DFT results

At the r2SCAN meta-GGA level, SnSb3 (R-3m) shows an a-axis length of 8.594 Å, a lattice parameter c of 11.63 Å, a ρ of 6.483 g/cm3, an average nearest-neighbor distance of 2.889 Å and a minimum interatomic distance of 2.859 Å.
According to r2SCAN+rVV10, O1-NiO2 (P-3m1) has a median energy of optical excitations of 2.859 eV.
At the rev-vdW-DF2 level, Ta2AlC MAX phase (P63/mmc) shows a C33 of 332 GPa, a C44 of 155 GPa and a C66 of 113 GPa.
At the GGA-PBEsol level, HfZrNb2Ge2 (I4mm) shows a lowest ω_opt(Γ) (< 0 if imaginary) of 100.8 1/cm.
At the r2SCAN+U level, MgNiSiO4 (Pnma) (at 600 K) shows a median heat-carrier speed in the most thermally conductive direction of 3.2 km s⁻¹ and a median relaxation time of heat-carrying phonons along the highest-κ direction of 3.7 ps.
According to r2SCAN+rVV10, Ag3 La1 Sb2 (P4/nmm) has a ΔHf of -0.56 eV atom⁻¹.
At the HSE06+SOC level, Hg0.3125Cd0.6875Se0.375Te0.625/Cd0.3125Mg0.6875Te on CdTe(110) shows a CBM of the second layer relative to the first layer of 1.391 eV, a VBM of the first layer relative to the second layer of 0.423 eV, a calculated Eg(first layer) of 0.477 eV and a calculated Eg(second layer) of 2.292 eV.
At the r2SCAN meta-GGA level, Al1 Ca1 Ni2 (Pmma) shows a compression modulus of 70 GPa.
According to SevenNet-0 (machine-learned potential), CsCrTe2 (R-3m) has a compression modulus of 26 GPa.
According to r2SCAN meta-GGA, CdZnS2 (Pna21) (remark: without LO-TO splitting) has a highest Γ-point phonon frequency of 325 1/cm.
At the MACE-MPA-0 (machine-learned potential) level, Cr6Al2O (P-3m1) (remark: doubtful: it relaxed to a cell whose proportions differ from the given one's by over 8%) shows a lowest ω_opt(Γ) (< 0 if imaginary) of 78.84 1/cm.
According to r2SCAN meta-GGA, Rb2Nb3F9 (C2/m) has a magnetic moment per atom of 0.00 μB/atom.
At the r2SCAN meta-GGA level, ordered AlP0.5As0.5 (P-4m2) shows a lowest ω_opt(Γ) (< 0 if imaginary) of 131.0 1/cm, a κl,avg (300 K) of 65.17 W/(m·K), a κ_lat ⊥ c at 300 K of 70.02 W/(m·K), a c-axis lattice thermal conductivity at 300 K of 55.48 W/(m·K) and a mean κ_lat of the monoisotopic crystal at T = 300 K of 65.17 W/(m·K).
At the MS0 level, the (001) facet of B1 La1 N1 Rh1 (P4/nmm) (14.9-Å-thick slab) shows a WF of 1.72 eV.
According to r2SCAN+rVV10, Hf2S(0001) (P6_3/mmc) deposited on Cr2O3(0001) (R-3c) (remark: this method failed a lab check: work of separation) has an ideal work of separation of 2.89 J m⁻².
At the PBEsol+SOC level, Au2 In3 Rh1 Y3 (P-62m) shows a resistivity temperature coefficient α at 300 K of 0.34 % per K, a ρ(77 K) of 12 micro-ohm cm, an electrical resistivity ρ at 300 K of a 8 nm wire oriented along the most favourable of the three axes of 38 micro-ohm cm, a current-weighted average electron MFP ⟨ℓ⟩ at 300 K of 4.4 nm, a Drude momentum relaxation time at 300 K of 7.5 fs and an electron thermal conductivity ke at 300 K (WF law) of 13 W/(m·K).